Simulation summary

TaTiMn4B2 (Amm2), 1 + 1 superlattice; DFT-PBEsol; density of states within about 0.4 eV of the Fermi level: 0.848 states/eV per atom; spin polarisation near the Fermi level: -0.24 %; largest spin moment on one atom: 0.270 μB